Computed values

- Nb3Mo3SnGe (R3): r²SCAN G-modulus 107 GPa, Young modulus 275 GPa, Poisson's ratio 0.28, density 9.41 g cm⁻³, bulk modulus B 210 GPa, universal anisotropic index 0.16
- Nd$_{8}$BiCr$_{7}$O$_{24}$ (P$\bar{1}$, triclinic): r²SCAN+U G-modulus 82 GPa, Young modulus 213 GPa
- Y$_{4}$MgZn$_{2}$Al (R$\bar{3}$m, rhombohedral): r²SCAN G-modulus 35.5 GPa, Young modulus 88.5 GPa, Poisson's ratio 0.25, density 4.63 g cm⁻³, bulk modulus B 58.2 GPa, universal anisotropic index 1.1
- La$_{2}$TiPd$_{3}$Ge$_{4}$ (P$\bar{4}$m2, tetragonal): r²SCAN G-modulus 39.9 GPa, Young modulus 107 GPa, Poisson's ratio 0.34, density 7.85 g cm⁻³, bulk modulus B 112 GPa, universal anisotropic index 0.21
- BiTi$_{4}$N$_{2}$S (P$\bar{6}$m2, hexagonal): r²SCAN G-modulus 79.0 GPa, Young modulus 203 GPa, Poisson's ratio 0.29, density 6.96 g cm⁻³, bulk modulus B 156 GPa, universal anisotropic index 0.06
- Mg3Pd5Ti3O19 (P-1): r²SCAN+U G-modulus 58 GPa, Young modulus 144 GPa
- niggliite (PtSn): r²SCAN G-modulus 48.1 GPa, Young modulus 130 GPa, Poisson's ratio 0.35, density 12.8 g cm⁻³, bulk modulus B 145 GPa, universal anisotropic index 1.5 [experimental value: density = 13.18 g/cm³ (niggliite, nickeline group)]
- BiCuSe$_{2}$ (Pnma, orthorhombic): r²SCAN+rVV10 G-modulus 21.0 GPa, Young modulus 55.5 GPa, Poisson's ratio 0.32, density 7.28 g cm⁻³, bulk modulus B 51.2 GPa, universal anisotropic index 0.29
- AlV$_{2}$O$_{4}$ (I4$_{1}$/amd, tetragonal): r²SCAN+U G-modulus 88 GPa, Young modulus 233 GPa
- Tl$_{6}$SCl$_{4}$ (P4/mnc, tetragonal): r²SCAN+rVV10 G-modulus 10.4 GPa, Young modulus 27.1 GPa, Poisson's ratio 0.30, density 7.34 g cm⁻³, bulk modulus B 22.6 GPa, universal anisotropic index 0.52
- double perovskite La$_{2}$NiMnO$_{6}$ (P2$_{1}$/c, monoclinic): r²SCAN+U G-modulus 81.7 GPa, Young modulus 211 GPa, Poisson's ratio 0.29, density 6.93 g cm⁻³, bulk modulus B 166 GPa, universal anisotropic index 0.12
- Co$_{2}$Sn$_{3}$S$_{3}$ (R$\bar{3}$, rhombohedral): r²SCAN G-modulus 68.4 GPa, Young modulus 167 GPa, Poisson's ratio 0.22, density 6.29 g cm⁻³, bulk modulus B 99.3 GPa, universal anisotropic index 0.16
- Ba$_{3}$SrCa$_{2}$ (P4/mmm, tetragonal): r²SCAN G-modulus 4.0 GPa, Young modulus 10.7 GPa, Poisson's ratio 0.33, density 2.83 g cm⁻³, bulk modulus B 10.4 GPa, universal anisotropic index 9.7
- Mn$_{5}$Co$_{3}$ (Cmmm, orthorhombic): r²SCAN G-modulus 99.4 GPa, Young modulus 243 GPa, Poisson's ratio 0.22, density 7.66 g cm⁻³, bulk modulus B 145 GPa, universal anisotropic index 0.62
- RuAs$_{4}$ (P2$_{1}$/c, monoclinic): r²SCAN+rVV10 G-modulus 80 GPa, Young modulus 196 GPa
- Fe5(PO4)4 (P-1): r²SCAN+U G-modulus 45 GPa, Young modulus 112 GPa
- Ag2ZnNiF6 (P-1): r²SCAN+U G-modulus 16.9 GPa, Young modulus 47.9 GPa, Poisson's ratio 0.42, density 6.14 g cm⁻³, bulk modulus B 95.9 GPa, universal anisotropic index 9.0
- Ca$_{2}$Sn$_{3}$GeP$_{4}$ (C2/m, monoclinic): r²SCAN G-modulus 36 GPa, Young modulus 87 GPa
- C$_{7}$H$_{5}$O$_{2}$I (P2$_{1}$, monoclinic): r²SCAN+rVV10 G-modulus 5.2 GPa, Young modulus 14.0 GPa, Poisson's ratio 0.33, density 2.38 g cm⁻³, bulk modulus B 12.9 GPa, universal anisotropic index 2.2
- SrAu2ZnSi (I-4m2): r²SCAN G-modulus 21.5 GPa, Young modulus 59.2 GPa, Poisson's ratio 0.38, density 9.15 g cm⁻³, bulk modulus B 81.9 GPa, universal anisotropic index 3.2
- La8Zn2Ge (C2/m): r²SCAN G-modulus 11.4 GPa, Young modulus 30.7 GPa, Poisson's ratio 0.35, density 6.42 g cm⁻³, bulk modulus B 33.0 GPa, universal anisotropic index 2.7
- Y$_{6}$IrS$_{5}$ (C2/m, monoclinic): r²SCAN G-modulus 49.4 GPa, Young modulus 123 GPa, Poisson's ratio 0.24, density 5.56 g cm⁻³, bulk modulus B 78.2 GPa, universal anisotropic index 0.34
- Cu$_{2}$MgTiO$_{4}$ (C2/m, monoclinic): r²SCAN+U G-modulus 53 GPa, Young modulus 142 GPa
- Sr$_{2}$MnTiO$_{5}$ (Ima2, orthorhombic): r²SCAN+U G-modulus 60 GPa, Young modulus 155 GPa